Computed values

NdZnSbO (P4/nmm) by HSE06 (remark: 4f levels left out) → calculated lowest direct bandgap 0.86 eV
Sc2OCl3 (C2/m) by r²SCAN+rVV10 → calculated lowest direct bandgap 1.06 eV
Cu2ZnSiTe2S2 (C2) by HSE06 → calculated lowest direct bandgap 1.63 eV
C14H24Cl12MnN8Nb6 (Fm-3m) by HSE06 → calculated lowest direct bandgap 1.65 eV
PdV2S4 (P-1) by HSE06 → calculated lowest direct bandgap 0.90 eV
NaLiCuF4 (Imma) by r²SCAN+U → calculated lowest direct bandgap 2.88 eV
Ag2HgSnS4 (Pmn21) by HSE06 → calculated lowest direct bandgap 1.03 eV, calculated band gap including spin-orbit coupling 1.02 eV, calculated direct gap Eg,dir with spin-orbit coupling included 1.02 eV; vs measured: band gap = 1.32 eV (wurtzite-stannite)
LiAg4Cl5 (P3m1) by r²SCAN+rVV10 → calculated lowest direct bandgap 1.41 eV
ScH2Cl (R-3m) by r²SCAN+rVV10 → calculated lowest direct bandgap 0.44 eV
AgHfGe2O7 (C2) by HSE06 → calculated lowest direct bandgap 2.21 eV, calculated band gap including spin-orbit coupling 2.04 eV
C20H24N4O8 (P-1) by HSE06 → calculated lowest direct bandgap 2.83 eV, calculated band gap including spin-orbit coupling 2.66 eV
AcCuAsH (P3m1) by HSE06 → calculated lowest direct bandgap 1.59 eV, calculated band gap including spin-orbit coupling 0.78 eV, calculated direct gap Eg,dir with spin-orbit coupling included 1.56 eV